Simulation summary

crystal; symmetry; theory; remark; top optical phonon [cm-1]
orthorhombic CaY2Ge4O12; Cmme, no. 67; DFT-r2SCAN; without LO-TO splitting; 851